Simulation summary

Crystal  Symmetry  Functional  Result
tetragonal BaMg₄Ge₃  P4/mmm  r2SCAN  unit cell volume 186.8 Å³; number of atoms in the cell 8; volume per atom 23.35 Å³
orthorhombic BaAu₂SnS₄  I222  SevenNet-l3i5 (machine-learned potential)  unit cell volume 448.5 Å³; number of atoms in the cell 16; volume per atom 28.03 Å³
ScGa2  Imma  r2SCAN  unit cell volume (12 atoms) 212.4 Å³
tetragonal IrPdSi  P4/nmm  r²SCAN-L  unit cell volume (Z = 2) 86.25 Å³
Ru3PtIrSi5  P4mm  MACE-MPA-0 (machine-learned potential)  unit cell volume 131.2 Å³; number of formula units Z 1
trigonal Ir₂RhAg  P3m1  r2SCAN  unit cell volume 59.04 Å³; number of atoms in the cell 4; volume per atom 14.76 Å³
orthorhombic Sc₁₂Co₅Al  Immm  r2SCAN  unit cell volume (Z = 2) 690.1 Å³
Na2TaVO6  R3  PBE+U  unit cell volume (hexagonal axes) 348.4 Å³; number of atoms in the cell 30
cubic CaY₂O₄  Fd3̄m  PBEsol  unit cell volume 868.6 Å³; number of atoms in the cell 56
PtIr2Si2  P-3m1  optB88-vdW  unit cell volume (Z = 1) 76.09 Å³; volume per atom 15.22 Å³
InB3P4  Cm  MACE-MPA-0 (machine-learned potential)  unit cell volume (16 atoms) 231.4 Å³
orthorhombic MgZn₂Se₂Te  Imm2  PBEsol  unit cell volume 305.6 Å³; number of atoms in the cell 12
hexagonal NbIr₂  P6/mmm  LDA  unit cell volume (Z = 1) 45.11 Å³
rhombohedral SrLa₂HfO₆  R3̄  WC  unit cell volume (hexagonal axes) 469.5 Å³; number of formula units Z 3
L12 Ni3Ge  Pm-3m  r2SCAN  unit cell volume (Z = 1) 44.08 Å³
trigonal Co₂RhAl₃  P3̄m1  SevenNet-0 (machine-learned potential)  unit cell volume (Z = 1) 74.38 Å³; volume per atom 12.40 Å³
Sc2WO6  Pbcn  r²SCAN+U  unit cell volume 415.4 Å³; number of formula units Z 4; volume per atom 11.54 Å³
La12SnGe5  Immm  r2SCAN  unit cell volume 1124 Å³; number of atoms in the cell 36; volume per atom 31.21 Å³
Rb2Al2Se3S  Pm  PBEsol  unit cell volume 268.9 Å³; number of formula units Z 1
orthorhombic SrCaInN  Cmcm  PET-MAD-S 1.6 (machine-learned potential)  unit cell volume 389.7 Å³; number of atoms in the cell 16
tetragonal TaNb₅In₂  I4/mmm  r2SCAN  unit cell volume 301.3 Å³; number of formula units Z 2
tetragonal Ta₂CrOs  P4/mmm  vdW-DF  unit cell volume (Z = 1) 63.67 Å³
trigonal Zr₃InCN  P3̄m1  r2SCAN  unit cell volume (Z = 2) 193.7 Å³
tetragonal Pb₂IClF₂  P4mm  r²SCAN+rVV10  unit cell volume (6 atoms) 138.4 Å³